When HfMg₂O₄ (C2/m) is calculated with DFT (r2SCAN), the coefficient of thermal expansion (CTE) in the a direction at room temperature is 15.1 ×10⁻⁶ K⁻¹, the thermal expansion coefficient along the b axis at room temperature is 4.2 ×10⁻⁶ K⁻¹ and the linear thermal expansion coefficient along the c axis at room temperature is 3.6 ×10⁻⁶ K⁻¹.
We ran DFT (r2SCAN) on IrW (P4/mmm) and found that its average Bader volume per W atom is 13.1 Å³ and its average Bader volume per Ir atom is 16.7 Å³.
When the (110) surface of RuPt5Pd4 (P4/mmm) (5.8 Å film) is calculated with DFT (PBEsol), the workfunction is 5.43 eV.
We ran DFT (r2SCAN) on C₄₉-TiSi₂ on Ge(001) and found that its interface energy is 0.81 J m⁻².
When F₉K₅Pu (Cmc2₁) is calculated with r2SCAN+U, the formation energy is -3.34 eV per atom.
When NaLiUI6 (P-31c) is calculated with r2SCAN+U, the magnitude of the U spin magnetic moment with spin-orbit coupling is 1.98 Bohr magnetons.
When Ti4Mn3Ru (Pmmm) is calculated with r2SCAN with spin–orbit coupling, the magnetic polarization J (spin only) is 0.28 T.
We ran DFT (r2SCAN) on ordered RhAl₁.₅In₁.₅ (Pmc2₁) and found that its a-axis lattice constant is 7.946 angstrom, its lattice constant b is 5.215 angstrom, its c lattice constant is 7.075 angstrom, its density is 7.149 g/cc, its mean nearest-neighbor separation is 2.597 angstrom and its shortest In nearest-neighbour distance is 2.712 angstrom.